DFT results

hexagonal InGaO3 (P63/mmc), +1.5% shear strain between [0001] and [11-20] by DFT (PBEsol) => frequency of the lowest Γ-point optical mode (negative values denote imaginary frequencies) 82.69 1/cm, mean electronic dielectric constant ε_∞ 4.607, direction-averaged n(0) 2.146
Sc2InAlN4 (Pm), -1% uniaxial strain along [010] by DFT (PBEsol) => frequency of the lowest Γ-point optical mode (negative values denote imaginary frequencies) 111.2 1/cm, mean electronic dielectric constant ε_∞ 6.444, direction-averaged n(0) 2.538
HgI (I4/mmm) by r2SCAN+D3(BJ) => frequency of the lowest Γ-point optical mode (negative values denote imaginary frequencies) 30.70 1/cm
WHf3O8 (P-6m2) by r2SCAN+rVV10 => frequency of the lowest Γ-point optical mode (negative values denote imaginary frequencies) 16.02 1/cm
wurtzite MnTe (P6_3mc) by PET-OMat-S (machine-learned potential) (remark: not the ground state) => frequency of the lowest Γ-point optical mode (negative values denote imaginary frequencies) 38.68 1/cm
TiSn2Se6 (C2/m), -3% biaxial strain in the (001) plane by r2SCAN+rVV10 => frequency of the lowest Γ-point optical mode (negative values denote imaginary frequencies) -83.35 1/cm
MoRh2 (Cmcm) by MACE-MPA-0 (machine-learned potential) => frequency of the lowest Γ-point optical mode (negative values denote imaginary frequencies) 98.15 1/cm
C2HgN2S2 (C2/m), at 1 GPa by HSE06+D3 => frequency of the lowest Γ-point optical mode (negative values denote imaginary frequencies) 15.84 1/cm
HfZrPtSe6 (P3m1), +1% biaxial strain in the (0001) plane, other dimensions held by rVV10 => frequency of the lowest Γ-point optical mode (negative values denote imaginary frequencies) 19.38 1/cm
TaTiRu4Rh2 (P4/mmm) by DFT (PBEsol) => frequency of the lowest Γ-point optical mode (negative values denote imaginary frequencies) 111.0 1/cm, phonon contribution to the basal-plane electrical resistivity at 300 K 15.54 μΩ cm, ρ_c (phonon-limited, 300 K) 15.42 μΩ cm, electron-phonon coupling strength λ 0.638, 300 K electron mean free path 4.825 nm
Ba2CaLaSb2 (P-4m2) by HISS => frequency of the lowest Γ-point optical mode (negative values denote imaginary frequencies) -86.05 1/cm
Li2SrCaSb2 (P-3m1) by DFT (PBEsol) => frequency of the lowest Γ-point optical mode (negative values denote imaginary frequencies) 82.36 1/cm